First-principles data

cubic AgTmFr2Cl6 (space group Fm-3m)
functional: r²SCAN+rVV10
conventional cell volume: 1193 Å³
number of formula units Z: 4

Sc4YAl3N8 (space group R3m)
functional: N12
unit cell volume (hexagonal axes): 493.8 Å³
number of atoms in the cell: 48

tetragonal Sn5Na (space group P-421m)
functional: r2SCAN
unit cell volume (Z = 2): 359.2 Å³
volume per atom: 29.94 Å³

tetragonal Mn2YP2 (space group I4/mmm)
functional: r2SCAN
unit cell volume (10 atoms): 161.1 Å³

NaSeO2F (space group Cc)
functional: r2SCAN
unit-cell volume (20 atoms): 301.6 Å³

In(OH)2F (space group P21)
functional: HSE06+D3
volume of the conventional unit cell (24 atoms): 241.2 Å³

ScP (space group P-6m2)
functional: r2SCAN
unit-cell volume: 39.27 Å³
number of formula units Z: 1
volume per atom: 19.63 Å³

monoclinic SrBaGe4As4 (space group P2/m)
functional: r²SCAN+rVV10
volume of the conventional unit cell: 244.7 Å³
number of formula units Z: 1
volume per atom: 24.47 Å³

cubic Zr3MgN (space group Pm-3m)
functional: LDA
cell volume V (Z = 1): 87.79 Å³

rhombohedral ZrSi6C4Ge3 (space group R3m)
functional: PET-OMAD-S (machine-learned potential)
unit cell volume (hexagonal axes, 42 atoms): 598.1 Å³

tetragonal BeCO3 (space group P4122)
functional: r2SCAN
cell volume (Z = 4): 202.2 Å³

ScBr2I (space group C2/m)
functional: PET-MAD-S 1.6+D3(BJ) (machine-learned potential)
unit cell volume (16 atoms): 530.3 Å³

triclinic CoSrO2F (space group P-1)
functional: r²SCAN+U
unit cell volume (Z = 8): 501.2 Å³

monoclinic IrNb9 (space group C2/m)
functional: r2SCAN
unit cell volume: 349.0 Å³
number of formula units Z: 2

ilmenite TiMgO3
functional: r2SCAN
unit-cell volume (hexagonal axes, 30 atoms): 306.9 Å³

orthorhombic VHf24Ge15 (space group Imm2)
functional: r2SCAN
volume of the conventional unit cell: 1505 Å³
number of atoms in the cell: 80
volume per atom: 18.81 Å³